Compound & Functional & Remark & Electron barrier [eV] & Hole barrier [eV] \\
\hline
CaGe$_2$O$_5$(10$\bar{1}$) contacted by Co$_2$Si(100) & r²SCAN+rVV10 with HSE06 band edges & this method failed a lab check: a barrier's change between two metals on one substrate & 1.83 & 2.84 \\